First-principles data

crystal; space group; case; method; result; expt.
ZrNI; P21/m; -; PET-MAD, harmonic (on a structure that the potential relaxed and DFT didn't); "upper edge divided by lower edge of the lowest-frequency gap in the phonon spectrum computed with a machine-learning force field (1 without a gap) 1.13; ZPE (MLIP) 49.8 meV atom⁻¹; vibrational contribution to the entropy at T = 298 K (ML potential) 92.4 J/(mol K); harmonic phonon heat capacity at 298 K calculated with a machine-learned potential 62.4 J/(mol K)"; -
ordered Sr0.25Ca0.75Te; Pm-3m, cubic; -; PBEsol; "average high-frequency dielectric constant 6.776; mean coefficient of linear thermal expansion at room temperature 15.79 ×10⁻⁶ K⁻¹; heat-capacity-weighted average of the mode Grüneisen parameters at room temperature 1.498; isobaric heat capacity C_p at room temperature 49.50 J/(mol K); S(298.15 K) 84.12 J/(mol K); static refractive index n(0) averaged over directions 2.603"; -
Cs2NaMoF6; Fm-3m; -; r2SCAN+U, quasi-harmonic to first order, at constant pressure; r2SCAN+U isobaric heat capacity at room temperature 234 J/(mol K); -
NaLiSO4; P-3; -; a learned potential, harmonic, at constant volume, on a structure that the potential relaxed and DFT didn't; harmonic phonon heat capacity at 298 K calculated with a machine-learned potential 116.2 J/(mol K); -
Zn2AlSbN4; Pc, monoclinic; -; PBEsol, harmonic; "S_vib (298 K, PBEsol) 142.4 J/(mol K); minimum phonon wavenumber over wave vectors that double the unit cell (DFT-PBEsol, negative when imaginary) 86 cm^-1; highest zone-centre vibrational frequency in PBEsol neglecting LO–TO splitting 730 cm^-1; ⟨ω_ph⟩ from PBEsol 396 cm^-1; ZPE (PBEsol) 73.7 meV atom⁻¹; ω_upper/ω_lower for the first phonon band gap (PBEsol, 1 if none) 1.3"; -
antifluorite Na2O; -; -; PBE; "mean coefficient of linear thermal expansion at room temperature 27.72 ×10⁻⁶ K⁻¹; heat-capacity-weighted average of the mode Grüneisen parameters at room temperature 1.494; isobaric heat capacity C_p at room temperature 69.75 J/(mol K); S(298.15 K) 76.89 J/(mol K)"; heat capacity 69.1 J/(mol K) (298 K), standard entropy 75.06 J/(mol K) (298.15 K)
Zr2ON2; C2/m, monoclinic; temperature: 300; PET-MAD, anharmonic (SCPH), at 300 K, on a structure that the potential relaxed and DFT didn't; "mean atomic volume at room temperature by SCPH with a machine-learned force field (MLFF) 12.26 A^3/atom; vibrational entropy at 300 K by SCPH in a learned potential 89.0 J/(mol K)"; -
ordered Ga0.5Al0.5P; P-4m2, tetragonal; -; PBEsol; "lowest ω_opt(Γ) (< 0 if imaginary) 89.94 cm^-1; mean coefficient of linear thermal expansion at room temperature 3.967 ×10⁻⁶ K⁻¹; heat-capacity-weighted average of the mode Grüneisen parameters at room temperature 0.587; isobaric heat capacity C_p at room temperature 42.54 J/(mol K); S(298.15 K) 47.50 J/(mol K)"; -
CaNiN; P4_2/mmc, tetragonal; at: X; r2SCAN, harmonic; "band-edge frequency ratio f_upper/f_lower of the first phononic bandgap calculated with r2SCAN (1 if no gap exists) 1.75; zero-point energy (ZPE) calculated with r2SCAN 59.7 meV atom⁻¹; harmonic vibrational entropy at 298 K from r2SCAN 66.0 J/(mol K); DFT-r2SCAN lowest phonon wavenumber at the X point of the Brillouin zone (< 0 if imaginary) 108 cm^-1"; -
Ni3Be2Zn; P4/mmm, tetragonal; -; PBEsol, harmonic, at constant volume; harmonic C_v(298 K) from PBEsol 124.2 J/(mol K); -
osbornite (TiN); -; -; PBEsol with the coupling to phonons; Sommerfeld constant γ 3.14 mJ/(mol K²); Sommerfeld coefficient 3.3 mJ/(mol K²) (B1, low-temperature specific heat)
fluorite-type LuH2; -; -; PBEsol; "lowest ω_opt(Γ) (< 0 if imaginary) 1001 cm^-1; mean coefficient of linear thermal expansion at room temperature 5.856 ×10⁻⁶ K⁻¹; heat-capacity-weighted average of the mode Grüneisen parameters at room temperature 0.992; isobaric heat capacity C_p at room temperature 32.28 J/(mol K); S(298.15 K) 44.28 J/(mol K)"; -